Calculated properties

With LAK, we obtain for A15 V3Sb a volume of the unit cell of 122.7 Å³ and a number of formula units Z of 2.
Calculations on Au4Ag5 (I4/mmm) with DFT-r2SCAN yield a unit cell volume of 313.3 Å³, a number of formula units Z of 2 and a volume per atom of 17.41 Å³.
Calculations on C4H8N2O5 (Pnma) with r²SCAN+rVV10 yield a conventional cell volume (Z = 4) of 638.4 Å³.
With EAM (force field), we obtain for PtCu3 (R-3m) a cell volume V (hexagonal axes, Z = 3) of 148.1 Å³.